Simulation summary

Calculations on As<sub>4</sub>BaCo<sub>2</sub>Nb<sub>2</sub> (P-6m2) with r2SCAN yield a volume of the unit cell (9 atoms) of 181.3 Å³.

With r²SCAN+SOC, we obtain for Au<sub>3</sub>Zr<sub>2</sub> (P4/nmm) a volume of the unit cell of 191.1 Å³, a number of formula units Z of 2 and a volume per atom of 19.11 Å³.

With r2SCAN, we obtain for NiPt (P-6m2) a volume of the unit cell (Z = 1) of 26.66 Å³.

Calculations on NbMn4Pb (F-43m) with LDA (remark: doubtful) yield a volume of the unit cell (24 atoms) of 313.1 Å³ and a volume per atom of 13.05 Å³.

Calculations on CdMgS<sub>2</sub> (Pna2<sub>1</sub>) with r2SCAN yield a volume of the unit cell of 382.4 Å³ and a number of formula units Z of 4.

With MACE-MPA-0 (machine-learned potential), we obtain for AlAsGa<sub>3</sub>P<sub>3</sub> (R3m) a volume of the unit cell (hexagonal axes) of 515.6 Å³ and a number of formula units Z of 3.

Calculations on Sb<sub>2</sub>Se<sub>2</sub>Te (R3m) with optB86b-vdW yield a volume of the unit cell (hexagonal axes, 15 atoms) of 431.6 Å³.

With r2SCAN, we obtain for ditantalum boride (Ta<sub>2</sub>B) (Fddd) a volume of the unit cell (48 atoms) of 652.3 Å³.